First-principles data

* CaAl2S4 (I-4): r2SCAN+rVV10 unit cell volume (Z = 2) 315.0 Å³
* ZnSiO3 (C2/m): rigid-ion Morse (force field) (remark: doubtful: it relaxed to a cell whose proportions differ from the given one's by over 8%) unit cell volume 215.7 Å³, number of atoms in the cell 20
* scheelite-type YVO4 (I4_1/a): optB88-vdW volume of the unit cell 287.6 Å³, number of formula units Z 4
* CaZnGe (P4/nmm): SCAN+rVV10 volume of the conventional unit cell 123.3 Å³, number of atoms in the cell 6
* Zr2VCu3 (R-3m): HSE06 cell volume V (hexagonal axes, Z = 3) 291.6 Å³
* CaPdIn2 (Cmcm): r2SCAN+rVV10 unit-cell volume (Z = 4) 357.9 Å³
* AlB2-type HfB2: r2SCAN unit cell volume (Z = 1) 29.64 Å³
* Ta2WMo3C3N3 (P31m): PET-OMat-S (machine-learned potential) unit cell volume (Z = 1) 125.0 Å³, volume per atom 10.42 Å³
* GaAl2N3 (P-3m1): PBEsol cell volume (Z = 1) 51.95 Å³
* Co2FeSn (P4/mmm): r2SCAN cell volume V 53.37 Å³, number of formula units Z 1
* spherocobaltite (CoCO3): PBE0 volume of the conventional unit cell (hexagonal axes, 30 atoms) 281.7 Å³, volume per atom 9.390 Å³
* Cd3(BO3)(PO4) (Pna21): r2SCAN unit cell volume 598.6 Å³, number of formula units Z 4
* RbKZnS (F-43m): SevenNet-0 (machine-learned potential) unit-cell volume 502.5 Å³, number of atoms in the cell 16
* ordered Ba0.5Ca0.5F4 (P2/m): r2SCAN+rVV10 unit cell volume 168.0 Å³, number of atoms in the cell 10
* PdGaF6 (C2/m): r2SCAN+rVV10 unit cell volume 194.7 Å³, number of formula units Z 2, volume per atom 12.17 Å³
* CuMnO2 (C2/m): vdW-DF2 unit cell volume (Z = 2) 101.0 Å³